Calculated properties

With r2SCAN+rVV10, we obtain for tetragonal CsAuBr3 perovskite (space group I4/mmm) (at 300 K) a cutoff frequency for 50% of the phonon heat transport in 100 nm grains of 27 cm⁻¹ and a cutoff frequency for 90% of the phonon heat transport in 100 nm grains of 148 cm⁻¹.
Calculations on Mg$_3$IrO$_6$ (space group R$\bar{3}$, no. 148) ((0001)-plane biaxial strain: +2%, cell clamped out of plane) with DFT (r2SCAN) yield a power reflection coefficient at 589 nm of 30.78 %, a refractive index at 589 nm of 1.561, an optical extinction coefficient at a wavelength of 589 nm of 1.569, a refractive index at 193 nm of 2.058 and an optical extinction coefficient at a wavelength of 193 nm of 1.181.
Calculations on Y$_2$ZrInN (space group P4/mmm, no. 123) with DFT (r2SCAN) yield a rigidity modulus of 66.5 GPa, a modulus of elasticity of 164 GPa, a transverse contraction ratio of 0.23, a crystal density of 6.31 g/cm3, a bulk modulus (K) of 101 GPa and a universal anisotropy index (5G_V/G$_R$ + K$_V$/K$_R$ − 6) of 0.12.
Calculations on RbKPdH$_2$ (space group I4mm, no. 107) with DFT (r2SCAN) yield a splitting of the top two valence bands of 0.65 eV.
With DFT (r2SCAN), we obtain for KCuHgF$_6$ (space group P312, no. 149) an electron effective mass of 15.00 m_e.
Calculations on ScNbPt$_2$Sn$_2$ (space group Pmn2$_1$, no. 31) with r2SCAN shifted to the HSE06 gap yield a calculated absorption onset energy minus bandgap of 0.68 eV, an optical absorption edge at 10 μm⁻¹ (direct transitions only) of 1.81 eV, a direct optical absorption coefficient α at λ = 589 nm of 37 per μm and a photovoltaic efficiency limit of a 0.5 μm film from direct optical transitions of 15.8 %.
With r2SCAN+rVV10 with HSE06 band edges, we obtain for N$_\text{Se}$ in BaLaAuTeSe$_2$ (space group Cmcm, no. 63) (growth conditions most conducive to defect formation) (remark: further charges may be stable) an E$_{form}$ (E$_F$ at midgap) of 2.93 eV.
With r2SCAN+rVV10, we obtain for NdPd4H4 (space group I4/m, No. 87) a formation energy from the elements of -0.42 eV per atom.
With DFT-PBEsol, we obtain for Ir$_2$NiGa (space group P4/mmm, no. 123) (remark: without LO-TO splitting) an ω$_{max}$(Γ) of 254 cm⁻¹.
With HSE06+SOC, we obtain for free carriers (electrons) in β-potassium silanide (space group Pnma, no. 62) a Seebeck coefficient (1e+18 cm⁻³ doping, 600 K) of -633 μV/K, a Seebeck coefficient (1e+19 cm⁻³ doping, 600 K) of -438 μV/K, a Seebeck coefficient (1e+20 cm⁻³ doping, 600 K) of -262 μV/K and a Seebeck coefficient (1e+21 cm⁻³ doping, 600 K) of -135 μV/K.
Calculations on Pd$_{12}$Au$_3$Ga (space group P4/mmm, no. 123) with DFT (r2SCAN) yield a magnetisation μ$_{0M}$ of 0.029 T and a spin polarisation at the Fermi level of -10 %.
Calculations on Li$_5$Ni$_4$MnO$_{10}$ (space group P$\bar{1}$, no. 2) with r2SCAN+U yield an effective density of states in the valence band at 300 K of 1.7e+20 per cm³, a spacing between the uppermost valence band and the next one of like spin of 0.03 eV and an absolute energy difference between the majority- and minority-spin VBMs of 0.82 eV.
With DFT (LDA), we obtain for Fe2Co4ZnSi (space group P4/mmm) (1 + 1 superlattice) a MCA energy density (+ easy axis, − easy plane) of -0.038 MJ/m³, an orbital contribution to the magnetic moment of the most magnetic element of 0.051 μ_B, a VRH Poisson's ratio of 0.317, a longitudinal wave velocity of the polycrystalline aggregate of 6.617 km s⁻¹, an aggregate shear-wave velocity V$_S$ of 3.425 km s⁻¹ and a Debye temperature (elastic) of 521.6 K.
With r2SCAN+U, we obtain for MgMn$_2$Fe$_2$(PO$_4$)$_4$ (space group P1, no. 1) a formation energy from the elements of -2.37 eV per atom.
With r2SCAN shifted to the HSE06 gap, we obtain for kotoite-type cadmium orthoborate a refractive index for 589 nm light polarised parallel to the a-axis of 1.86, a refractive index n along [010] at λ = 589 nm of 1.83 and a refractive index n$_c$ at 589 nm of 1.85.
Calculations on CaPb$_2$PtO$_6$ (space group Cmmm, no. 65) with DFT (r2SCAN) yield a solar absorptivity of the opaque material of 75 %, a visible light transmittance of a 10 nm film of 65 %, a width of the energy range where the principal components of Re ε differ in sign of 0.00 eV and an average interband ε₂ between 800 and 2500 nm of 5.2.
With DFT (r2SCAN), we obtain for GeOSe (space group I2$_1$2$_1$2$_1$, no. 24) an electron DOS effective mass of 0.37 m_e, an effective density of states in the conduction band at 300 K of 5.6e+18 per cm³, an energy distance from the lowest conduction band to the next of 1.83 eV, an effective mass (holes) of 1.1 m_e, a hole DOS effective mass of 1.0 m_e and an effective density of states in the valence band at 300 K of 2.6e+19 per cm³.
With r2SCAN+SOC, we obtain for Cs$_3$K$_2$AuAs$_2$ (space group R$\bar{3}$m, no. 166) a r²SCAN bandgap including SOC of 1.39 eV.
With r2SCAN shifted to the HSE06 gap, we obtain for β-sodium disulfide an ordinary refractive index at 589 nm of 1.90 and a refractive index n$_c$ at 589 nm of 2.36.
Calculations on orthorhombic CaTi$_2$O$_4$(001) on rhombohedral Al$_2$O$_3$(01$\bar{1}$2) with r2SCAN+rVV10 (remark: this method failed a lab check: work of separation) yield a separation work of 1.32 J m-2.
With rigid-ion Morse (force field), we obtain for Sc$_2$Sn$_2$O$_7$ (space group Fd$\bar{3}$m, no. 227) a Hill-averaged shear modulus G$_H$ of 95.86 GPa, an isotropic Young's modulus in the Voigt–Reuss–Hill (VRH) scheme of 239.0 GPa, an elastic modulus C$_{11}$ of 342.9 GPa, an elastic modulus C$_{12}$ of 64.50 GPa, an elastic modulus C$_{44}$ of 74.38 GPa and a VRH Poisson's ratio of 0.247.
With HSE06+SOC, we obtain for free carriers (electrons) in Sr$_2$BiAlS$_5$ (space group Cmc2$_1$, no. 36) a Seebeck coefficient (1e+18 cm⁻³ doping, 600 K) of -634 μV/K, a Seebeck coefficient (1e+19 cm⁻³ doping, 600 K) of -436 μV/K, a Seebeck coefficient (1e+20 cm⁻³ doping, 600 K) of -240 μV/K and a Seebeck coefficient (1e+21 cm⁻³ doping, 600 K) of -60 μV/K.
Calculations on Y3RuAl3Si2 (space group P-62m) with DFT (r2SCAN) yield a principal component of the electric field gradient at the yttrium site of 2.84 ×10²¹ V/m², an asymmetry parameter η of the Y EFG tensor of 0.49, a principal component of the electric field gradient at the ruthenium site of 0.96 ×10²¹ V/m², an asymmetry parameter η of the Ru EFG tensor of 0.00, a Ru quadrupolar coupling constant C$_Q$ (absolute value) of 10.6 MHz and a highest ν$_{NQR}$(Ru) of 3.19 MHz.
With DFT (r2SCAN), we obtain for MgHfZr$_4$ (space group P2$_1$/m, no. 11) a n(Hf 5d) per atom summed over filled states of 3.1, an occupied Hf 5d band center relative to the Fermi level of -1.42 eV, a n(Zr 4d) per atom summed over filled states of 3.2 and an occupied Zr 4d band center relative to the Fermi level of -1.36 eV.